{"formula": "L10 FeNi", "xc": "DFT-r2SCAN", "dω/dP of the highest-frequency phonon [cm-1/GPa]": 3.1, "Grüneisen parameter of the highest-frequency mode": 1.95, "min. Grüneisen γ (modes ≥ 50 cm-1)": 1.74, "K_0 [GPa]": 192}
{"formula": "ScFe6Ge4", "sg": "R-3m", "xc": "DFT-r2SCAN", "dω/dP of the highest-frequency phonon [cm-1/GPa]": 3.7, "Grüneisen parameter of the highest-frequency mode": 1.58, "min. Grüneisen γ (modes ≥ 50 cm-1)": 0.8, "K_0 [GPa]": 139}
{"formula": "BaCu2S2", "sg": "I4/mmm", "xc": "DFT-r2SCAN", "dω/dP of the highest-frequency phonon [cm-1/GPa]": 5.5, "Grüneisen parameter of the highest-frequency mode": 1.35, "min. Grüneisen γ (modes ≥ 50 cm-1)": 1.35, "K_0 [GPa]": 73}